Computed values

Task: estimate the DFT (PBEsol) result for BaSrCaFeO6 (P4/nmm) (remark: another spin order may be lower).
Answer: magnetic moment 4.0 μB/formula unit